Computed values

Compound & Symmetry & Method & Volume of the unit cell (20 atoms) [Å³] \\
\hline
Au$_2$Mg$_2$Sr$_2$Si$_3$Ge & C2 & OFR2 & 406.9 \\